Simulation summary

| formula | space group | case | method | remark | result | experiment |
|---|---|---|---|---|---|---|
| LiYTi2O6 | Pmc21 | - | r²SCAN | - | crystal density 4.41 g/cc; energy above the lowest-energy combination of other phases -7 meV/atom; cohesive energy Ec 6.59 eV/atom | - |
| wurtzite ZnS | - | - | r²SCAN+rVV10 | - | crystal density 4.18 g/cc; energy above the lowest-energy combination of other phases -568 meV/atom; cohesive energy Ec 3.34 eV/atom | density = 4.09 g/cm³ (wurtzite 2H, X-ray density); ZnS (phase not stated): cohesive energy = 602 kJ/mol (heats of formation) |
| CoPd9Tl2As2 | No. 35 | - | GGA-PBEsol | - | crystal density 11.83 g/cc; energy above the lowest-energy combination of other phases 65 meV/atom; N(EF) 0.40 per eV per atom | - |
| Hf2CoIn | No. 123 | spins antiparallel between neighbouring (100) planes | GGA-PBEsol | - | crystal density 12.19 g/cc; average nearest-neighbor distance 2.769 Å | - |
| Th3N4 | No. 220 | - | r²SCAN | - | crystal density 11.21 g/cc; energy above the lowest-energy combination of other phases 106 meV/atom; cohesive energy Ec 7.00 eV/atom | Th3N4 (rhombohedral, R-3m): density = 10.5 g/cm³ (theoretical density) |
| Ni2InAlO5 | No. 4 | - | r²SCAN+U | - | crystal density 5.88 g/cc; energy above the lowest-energy combination of other phases 39 meV/atom | - |
| amorphous 71.8ZnO-28.2Ga2O3 (mol%) | - | - | r²SCAN+rVV10 | a learned potential made the glass | mass per unit volume 5.363 g/cc; Young's modulus E 96.496 GPa; mean cation coordination number 4.324; mean bond distance 1.937 Å; formation energy E_f -1.776 eV/atom | - |
| ordered ZnTe0.8S0.2 | No. 82 | - | r²SCAN | - | crystal density 5.44 g/cc; energy above the lowest-energy combination of other phases 23 meV/atom; cohesive energy Ec 2.57 eV/atom | - |
| BaRhInSn | No. 160 | - | r²SCAN | - | crystal density 6.900 g/cc; average nearest-neighbor distance 2.876 Å; unit cell dimension a 4.662 Å; c-axis lattice parameter 18.17 Å; mean distance between the rhodium site and the 6 closest atoms 2.779 Å | - |
| MoZn2Al | No. 139 | - | GGA-PBEsol | - | crystal density 7.40 g/cc; energy above the lowest-energy combination of other phases 115 meV/atom; N(EF) 0.58 per eV per atom | - |
| HfZr2Li3 | No. 139 | - | r²SCAN | - | crystal density 5.662 g/cc; average nearest-neighbor distance 2.883 Å; unit cell dimension a 4.714 Å; c-axis lattice parameter 20.15 Å; mean distance between the lithium site and the 8 closest atoms 2.894 Å | - |
| Mg2Ge3O8 | C2/m | - | r²SCAN+rVV10 | - | crystal density 4.91 g/cc; energy above the lowest-energy combination of other phases 39 meV/atom; cohesive energy Ec 5.22 eV/atom | - |
| Zn3Ti2GeN6 | Cm | - | r²SCAN | - | crystal density 5.25 g/cc; energy above the lowest-energy combination of other phases 41 meV/atom; cohesive energy Ec 4.65 eV/atom | - |
| Zn2Ni3As | R-3m | - | r²SCAN | - | crystal density 8.412 g/cc; average nearest-neighbor distance 2.380 Å; unit cell dimension a 4.953 Å; c-axis lattice parameter 10.64 Å; mean distance between the zinc site and the 16 closest atoms 2.819 Å | - |
| Sn3SiO5 | No. 4 | - | r²SCAN | - | crystal density 5.40 g/cc; energy above the lowest-energy combination of other phases 91 meV/atom; cohesive energy Ec 5.03 eV/atom | - |
| SnGe2O5 | No. 14 | - | r²SCAN+rVV10 | - | crystal density 6.24 g/cc; energy above the lowest-energy combination of other phases 49 meV/atom; cohesive energy Ec 4.98 eV/atom | - |